DFT results

Within r²SCAN+rVV10, CrAsSe4 in C2/m is found to have a shear modulus of 15.9 GPa, a Young's modulus E of 41.6 GPa, a ν of 0.31, a ρ_calc of 5.60 g/cc, a hydrostatic bulk modulus of 23.9 GPa and an A^U of 6.3.
Within r²SCAN+rVV10, La2H4Br in R-3m is found to have a shear modulus of 39 GPa and a Young's modulus E of 96 GPa.
LaNiAs2 in Cmcm was studied in r²SCAN, where its shear modulus equals 39.3 GPa, its Young's modulus E equals 104 GPa, its ν equals 0.32, its ρ_calc equals 7.31 g/cc, its hydrostatic bulk modulus equals 97.5 GPa and its A^U equals 0.66.
Within r²SCAN, Ni3InGa2 in P6/mmm is found to have a shear modulus of 70 GPa and a Young's modulus E of 178 GPa.
Fe4Ti2O9 in P1 was studied in r²SCAN+U, where its shear modulus equals 72 GPa and its Young's modulus E equals 192 GPa.
Within r²SCAN, Ba2Sb2O7 in Cmcm is found to have a shear modulus of 55 GPa and a Young's modulus E of 142 GPa.
MoTcC2 in R-3m was studied in r²SCAN, where its shear modulus equals 206 GPa and its Young's modulus E equals 519 GPa.
Sb4As2Te2Se in P-3m1 was studied in r²SCAN+rVV10, where its shear modulus equals 22 GPa and its Young's modulus E equals 53 GPa.
ZnInBi in F-43m was studied in r²SCAN+rVV10, where its shear modulus equals 10.5 GPa, its Young's modulus E equals 29.4 GPa, its ν equals 0.40, its ρ_calc equals 8.23 g/cc, its hydrostatic bulk modulus equals 51.1 GPa and its A^U equals 2.3.
Within r²SCAN+U, CuMn2(PO4)3 in P-1 is found to have a shear modulus of 47.3 GPa, a Young's modulus E of 119 GPa, a ν of 0.26, a ρ_calc of 3.66 g/cc, a hydrostatic bulk modulus of 76.9 GPa and an A^U of 1.0.
Hf4C2TeS in P-6m2 was studied in r²SCAN, where its shear modulus equals 116 GPa, its Young's modulus E equals 281 GPa, its ν equals 0.21, its ρ_calc equals 11.5 g/cc, its hydrostatic bulk modulus equals 164 GPa and its A^U equals 0.04.
MoNiPt2 in I4/mmm was studied in r²SCAN, where its shear modulus equals 122 GPa, its Young's modulus E equals 320 GPa, its ν equals 0.31, its ρ_calc equals 16.1 g/cc, its hydrostatic bulk modulus equals 278 GPa and its A^U equals 0.96.
Within r²SCAN+rVV10, C28H22N2Nd2O18 in P-1 is found to have a shear modulus of 13.6 GPa, a Young's modulus E of 35.3 GPa, a ν of 0.30, a ρ_calc of 2.27 g/cc, a hydrostatic bulk modulus of 25.7 GPa and an A^U of 5.8.
BaMgAlGe2 in I-4m2 was studied in r²SCAN, where its shear modulus equals 29.0 GPa, its Young's modulus E equals 72.2 GPa, its ν equals 0.24, its ρ_calc equals 4.62 g/cc, its hydrostatic bulk modulus equals 44.1 GPa and its A^U equals 1.1.
Within r²SCAN, Ta5Cu4Ge4 in I4/m is found to have a shear modulus of 92.7 GPa, a Young's modulus E of 240 GPa, a ν of 0.30, a ρ_calc of 12.5 g/cc, a hydrostatic bulk modulus of 195 GPa and an A^U of 0.25.
Within r²SCAN, Heusler ScCu2In in Fm-3m is found to have a shear modulus of 52 GPa and a Young's modulus E of 135 GPa.